Tl2Hg3S4 [C2/c] / r2SCAN+rVV10 / phonon cut-off frequency ν_max: 352 cm-1 / phonon band center: 128 cm-1 / TD derived from the average phonon frequency: 246 K / max. phononic bandgap width: 47 cm-1 / ZPVE: 23.8 meV per atom / specific heat at constant volume at 298 K: 0.188 kJ/(kg K)
Mg4Au4GaHg3 [P-43m, cubic] / HSE06 / min. optical phonon freq. at Γ (imag. as negative): 42.59 cm-1